Calculated properties

rhombohedral AgTi$_4$S$_8$ (R-3m)
functional: r2SCAN meta-GGA
EFG V$_{zz}$ (Ag): -2.63 ×10²¹ V/m²
asymmetry parameter η of the Ag EFG tensor: 0.00

LaY3Al2 (Pmc21)
functional: r2SCAN meta-GGA
EFG V$_{zz}$ (La): 17.5 ×10²¹ V/m²
asymmetry parameter η of the La EFG tensor: 0.19
La NQCC (absolute value): 87.4 MHz
highest La NQR frequency: 18.7 MHz